Calculated properties

γ-silicon nitride | r²SCAN | unit cell volume (56 atoms): 462.1 Å³
monoclinic LaO6Sr2Ta (C2/m, no. 12) | MACE-MPA-0+D3(BJ) (machine-learned potential) | unit cell volume: 305.1 Å³ | number of formula units Z: 2
trigonal Al3As6GaIn5Sb3 (P31m, no. 157) | PET-OMAD-S (machine-learned potential) | unit cell volume (Z = 1): 499.6 Å³
triclinic S3Se2TeTi3 (P1, no. 1) | BEEF-vdW | unit cell volume: 211.0 Å³ | number of formula units Z: 1 | volume per atom: 23.45 Å³